Computed values

SrAgF₄ [I4/mcm]; PET-MAD-S 1.6 (machine-learned potential); formation energy -2.77 eV per atom
SrCuRuO₅ [C2/c]; r2SCAN; formation energy -1.42 eV per atom
SrSc₃Te₆ [C2/m]; PBEsol; formation energy -1.24 eV per atom
Cs₂TaOCl₅ [I4mm]; TM; formation energy -2.04 eV per atom
Ca₂Au₂Cu₃ [C2/m]; PET-MAD-S 1.6 (machine-learned potential); formation energy -0.38 eV per atom
Lu₄C₃ [I4̄3d]; r2SCAN; formation energy -0.56 eV per atom
BaTiRhP₂ [I4̄m2]; r2SCAN; formation energy -1.23 eV per atom
Cs₃La₂YSe₆ [C2/m]; r2SCAN+rVV10; formation energy -2.07 eV per atom
Co₂Pt₂Cu₃ [R3m]; GAM (remark: doubtful: it includes the strain energy of another functional's geometry); formation energy 0.09 eV per atom
KScCrBr₆ [C2/c]; r2SCAN+U+rVV10; formation energy -1.61 eV per atom
LaSc₂Fe [P4/mmm]; r2SCAN; formation energy 0.08 eV per atom
Al₃Sn₂F₁₇ [C2/m]; r2SCAN; formation energy -3.24 eV per atom
SrCa2LaAu4 [R-3m]; r2SCAN; formation energy -0.82 eV per atom
Ag₂B [P6₃/mmc]; SevenNet-0 (machine-learned potential); formation energy 0.80 eV per atom
InSn₃Te₄ [P4/mmm]; r2SCAN+rVV10; formation energy -0.30 eV per atom
Ti₃Os₂Zn [P3̄m1]; r2SCAN; formation energy -0.61 eV per atom